With r2SCAN+rVV10, we obtain for KZnAs (P-6m2) (for T = 300 K) an a-axis phonon thermal conductivity κ<sub>ph</sub> of 5.7 W/(m K), a κ<sub>L</sub>,b of 5.7 W/(m K) and a κ<sub>L</sub>,c of 1.6 W/(m K). With r2SCAN, we obtain for a (100)-oriented Y<sub>2</sub>MgSi<sub>2</sub> surface (P4/mbm) (terminated by a half-occupied layer of Mg over Si) a vacuum work function of 3.86 eV. Calculations on WPd<sub>2</sub> (Immm) with r2SCAN yield a reflectance at 450 nm of 56 %, a reflectance at 550 nm of 56 %, a reflectance at 633 nm of 58 % and a reflectance at 650 nm of 58 %. Calculations on Ba2Hf7O16 (R-3) with HSE06 yield a high-frequency dielectric constant ε<sub>∞</sub> of 4.11, a lowest optical phonon frequency at Γ of 88 1/cm and a maximum phonon frequency ω<sub>max</sub> at Γ (with NAC) of 778 1/cm. With r2SCAN, we obtain for La<sub>2</sub>Al<sub>2</sub>Ge (Cmcm) a first-neighbor distance r(Al–Ge) of 2.56 Å, a nearest-neighbour spacing d(Al–Al) of 2.58 Å, a first-neighbor distance r(La–Ge) of 3.21 Å and a first-neighbor distance r(La–Al) of 3.28 Å. With AMSET without the carriers' screening of phonons (r2SCAN's bands fitted to HSE06's, with spin-orbit coupling), we obtain for Nb2SiTe4 (P-1) a fraction of hole scattering due to polar phonons in the pure crystal at 600 K of 83 %, an AMSET peak σS² along the most favorable axis divided by σS² along the least favorable axis at equal p-type doping and 600 K of 1.4, a p-type PF_max (AMSET, best axis, 600 K) of 41.0 μW/(cm K²), a p-type conductivity at p = 10¹⁹ cm⁻³ and 600 K (AMSET) of 117 S/cm and a hole mobility at p = 10¹⁹ cm⁻³ and 600 K (AMSET) of 65 cm²/(V s). Calculations on K<sub>2</sub>Ca<sub>2</sub>OsO<sub>6</sub> (C2/m) with r2SCAN yield an electron effective mass for density of states calculations of 17 m0, a conduction band effective density of states N<sub>c</sub> at 300 K of 1.7e+21 per cm³, an energy of the next same-spin conduction band above the lowest conduction band of 0.51 eV, a hole effective mass of 6.7 m0, a valence-band density-of-states effective mass of 7.3 m0 and a VB effective density of states at 300 K of 5e+20 per cm³. Calculations on substitutional Sr on the Ag site (Sr<sub>Ag</sub>) in Ag<sub>2</sub>CdSiTe<sub>4</sub> (I-42m) (in the growth environment that most promotes this defect) with r2SCAN+rVV10 with HSE06 band edges yield an E<sub>form</sub> (E<sub>F</sub> at midgap) of 1.79 eV. With r2SCAN, we obtain for full-Heusler Fe<sub>2</sub>TiSn a ⟨μ<sub>spin</sub>(Fe)⟩ including induced moments of 1.37 Bohr magnetons. Calculations on calcite-type SrCO<sub>3</sub> (R-3c) with DD-RSH-CAM with spin-orbit coupling yield a calculated DD-RSH-CAM minimum direct gap minus fundamental gap of 0.12 eV. Calculations on GdPdSbO<sub>6</sub> (P312) with r2SCAN yield an E<sub>hull</sub> of 0.0 meV atom⁻¹, an atomisation energy per atom of 4.96 eV atom⁻¹, a theoretical density of 6.87 g/cm3 and a spin-orbit-corrected formation energy per atom of -1.877 eV atom⁻¹. Calculations on K<sub>4</sub>ZnF<sub>6</sub> (R-3c) with r2SCAN yield an E<sub>hull</sub> of 10 meV atom⁻¹, an atomisation energy per atom of 3.81 eV atom⁻¹ and a theoretical density of 3.08 g/cm3.